formula, symmetry, method, remark, result
orthorhombic K3SrF5, "Cmc2_1, orthorhombic", r²SCAN, -, conventional cell volume (36 atoms) 616.0 Å³
SnGeS2, Cm, PET-OMat-S (machine-learned potential), -, unit cell volume (8 atoms) 187.0 Å³; volume per atom 23.37 Å³
tetragonal Sc2Pt11AuIn2, "I4/mmm, tetragonal", PBEsol, -, unit cell volume 504.4 Å³; number of formula units Z 2; volume per atom 15.76 Å³
tetragonal Ba2TiPbO6, "P4/mmm, tetragonal", LDA, -, volume of the unit cell (10 atoms) 138.9 Å³
tetragonal thallous borohydride, "P4/nmm, tetragonal", r²SCAN, -, unit-cell volume (12 atoms) 142.6 Å³
rhombohedral PbGePAs, "R3m, rhombohedral", PBE+D3(BJ), -, unit-cell volume (hexagonal axes) 345.1 Å³; number of atoms in the cell 12; volume per atom 28.76 Å³
tetragonal NbTcO4, "I4_1md, tetragonal", r²SCAN, -, volume of the conventional unit cell (24 atoms) 271.2 Å³; volume per atom 11.30 Å³
tetragonal FeRhAl2, "P4/mmm, tetragonal", PBEsol, -, unit cell volume (4 atoms) 49.10 Å³
Ga2CrO6, P-31m, r²SCAN+rVV10, -, conventional cell volume 83.43 Å³; number of atoms in the cell 9
tetragonal IrPtPdSi3, "P4mm, tetragonal", MACE-MPA-0 (machine-learned potential), doubtful: it relaxed to a cell whose proportions differ from the given one's by over 8%, unit cell volume 83.21 Å³; number of atoms in the cell 6
Mg6ZnInGa, P-62c, HSE06, -, cell volume V (18 atoms) 375.2 Å³
rock salt yttrium monoarsenide, "Fm-3m, cubic", LDA, -, unit-cell volume 185.4 Å³; number of atoms in the cell 8; volume per atom 23.18 Å³